orthorhombic P [Imma] | r²SCAN | ε2 at 0.5 eV excluding the intraband (Drude) term 57 | ε2 at 0.75 eV excluding the intraband (Drude) term 51 | ε2 at 1 eV excluding the intraband (Drude) term 40 | ε2 at 1.25 eV excluding the intraband (Drude) term 36 | ε2 at 1.5 eV excluding the intraband (Drude) term 35 | ε2 at 2 eV excluding the intraband (Drude) term 37